Computed values

MnFeAs [P-62m], double counting: fixed, bands: r2scan, kelvin: 600
functional: r2SCAN+DMFT at 600 K with a fixed double counting, paramagnetic
paramagnet's gap by DMFT: 0.0 eV
paramagnet's largest lasting local moment along one axis by DMFT: 3.40 μB
largest instantaneous local moment along one axis by DMFT: 3.59 μB

Pd7Se2 [P21/c]
functional: PBEsol+DMFT at 600 K with a fixed double counting, paramagnetic
paramagnet's gap by DMFT: 0.0 eV
mass enhancement by DMFT: 1.08
electronic heat capacity coefficient γ by DMFT, per formula unit: 10.9 mJ/(mol K²)
largest instantaneous local moment along one axis by DMFT: 0.72 μB
paramagnet's largest lasting local moment along one axis by DMFT: 0.03 μB